Formula & Space group & Theory & Result \\
\hline
Gd-Ag-In compound GdAg$_2$In & Fm$\bar{3}$m, No. 225 & r2SCAN meta-GGA & electrons per atom (filled shells, Gd 5d) 2.4; band centre from the Fermi level (filled shells, Gd 5d) -2.31 eV; electrons per atom (filled shells, Gd 4f) 7.0; band centre from the Fermi level (filled shells, Gd 4f) -5.67 eV; electrons per atom (filled shells, Ag 4d) 9.7; band centre from the Fermi level (filled shells, Ag 4d) -5.13 eV \\
Li4Mn3V(PO4)4 & Pm & r²SCAN+U & electrons per atom (filled shells, O 2p) 5.1; band centre from the valence band top (filled shells, O 2p) -5.79 eV \\
InSe & C2/m & r²SCAN+rVV10 & electrons per atom (filled shells, In 5s) 1.1; band centre from the valence band top (filled shells, In 5s) -5.05 eV; electrons per atom (filled shells, In 5p) 1.6; electrons per atom (filled shells, Se 4p) 4.5; band centre from the valence band top (filled shells, Se 4p) -2.24 eV \\
barium tantalum oxide (BaTa$_4$O$_{11}$) & R32, No. 155 & r2SCAN meta-GGA & electrons per atom (filled shells, Ba 5p) 5.9; band centre from the valence band top (filled shells, Ba 5p) -9.89 eV; electrons per atom (filled shells, Ta 5d) 2.3; band centre from the valence band top (filled shells, Ta 5d) -3.65 eV; electrons per atom (filled shells, O 2p) 4.9; band centre from the valence band top (filled shells, O 2p) -2.28 eV \\
Zr-Zn-Ga compound Zr$_5$Zn$_4$Ga & P4/mmm, No. 123 & r2SCAN meta-GGA & electrons per atom (filled shells, Zr 4d) 3.4; band centre from the Fermi level (filled shells, Zr 4d) -1.97 eV; electrons per atom (filled shells, Zn 3d) 9.9; band centre from the Fermi level (filled shells, Zn 3d) -7.51 eV; electrons per atom (filled shells, Ga 4s) 1.2; band centre from the Fermi level (filled shells, Ga 4s) -7.01 eV \\
La2Rh3AuGa4 & P-4m2 & r2SCAN meta-GGA & electrons per atom (filled shells, La 5d) 2.0; band centre from the Fermi level (filled shells, La 5d) -2.68 eV; electrons per atom (filled shells, La 4f) 0.2; band centre from the Fermi level (filled shells, La 4f) -1.82 eV; electrons per atom (filled shells, Rh 4d) 8.4; band centre from the Fermi level (filled shells, Rh 4d) -2.45 eV \\
zinc niobium selenide (ZnNb$_2$Se$_4$) & C2/m, No. 12 & r2SCAN meta-GGA & electrons per atom (filled shells, Zn 3d) 10; band centre from the Fermi level (filled shells, Zn 3d) -7.69 eV; electrons per atom (filled shells, Nb 4d) 4.2; band centre from the Fermi level (filled shells, Nb 4d) -2.64 eV; electrons per atom (filled shells, Se 4p) 4.5; band centre from the Fermi level (filled shells, Se 4p) -3.57 eV \\
Ag-Au-Ga compound Ag$_4$Au$_8$Ga & Pmm2, No. 25 & r2SCAN meta-GGA & electrons per atom (filled shells, Ga 4p) 2.2; band centre from the Fermi level (filled shells, Ga 4p) -3.43 eV \\
CaAgBi2 & P4/mmm & r²SCAN+rVV10 & electrons per atom (filled shells, Ag 4d) 9.9; band centre from the Fermi level (filled shells, Ag 4d) -4.71 eV; electrons per atom (filled shells, Bi 6s) 1.9; band centre from the Fermi level (filled shells, Bi 6s) -11.03 eV; electrons per atom (filled shells, Bi 6p) 3.8; band centre from the Fermi level (filled shells, Bi 6p) -2.68 eV \\
Ba-Pt-Ga compound BaPt$_2$Ga$_2$ & Fddd, No. 70 & r2SCAN meta-GGA & electrons per atom (filled shells, Ga 4p) 2.3; band centre from the Fermi level (filled shells, Ga 4p) -3.14 eV \\
K3CuGe4 & Pmmn & r2SCAN meta-GGA & electrons per atom (filled shells, K 3p) 6.0; band centre from the valence band top (filled shells, K 3p) -14.70 eV; electrons per atom (filled shells, Cu 3d) 9.8; band centre from the valence band top (filled shells, Cu 3d) -2.38 eV; electrons per atom (filled shells, Ge 4s) 1.6; band centre from the valence band top (filled shells, Ge 4s) -7.13 eV \\
Ti-Co-Pt compound TiCoPt & Cmcm, No. 63 & r2SCAN meta-GGA & electrons per atom (filled shells, Ti 3d) 2.9; band centre from the Fermi level (filled shells, Ti 3d) -2.45 eV; electrons per atom (filled shells, Co 3d) 7.8; band centre from the Fermi level (filled shells, Co 3d) -2.19 eV; electrons per atom (filled shells, Pt 5d) 8.9; band centre from the Fermi level (filled shells, Pt 5d) -4.16 eV \\
CuInGa5 & P4/mmm & r2SCAN meta-GGA & electrons per atom (filled shells, Ga 4s) 1.3; band centre from the Fermi level (filled shells, Ga 4s) -5.57 eV; electrons per atom (filled shells, Ga 4p) 1.9; band centre from the Fermi level (filled shells, Ga 4p) -3.92 eV \\
La-Au-Ga compound LaAu$_3$Ga$_3$ & Pmmn, No. 59 & r2SCAN meta-GGA & electrons per atom (filled shells, Ga 4s) 1.3; band centre from the Fermi level (filled shells, Ga 4s) -6.48 eV; electrons per atom (filled shells, Ga 4p) 2.2; band centre from the Fermi level (filled shells, Ga 4p) -3.61 eV \\
lanthanum iridium phosphide (LaIr$_3$P) & I4mm, No. 107 & r2SCAN meta-GGA & electrons per atom (filled shells, P 3p) 3.3; band centre from the Fermi level (filled shells, P 3p) -5.51 eV \\
palladium phosphide (Pd$_8$P) & I4/mmm, No. 139 & r2SCAN meta-GGA & electrons per atom (filled shells, Pd 4d) 9.3; band centre from the Fermi level (filled shells, Pd 4d) -2.66 eV; electrons per atom (filled shells, P 3p) 3.3; band centre from the Fermi level (filled shells, P 3p) -5.00 eV \\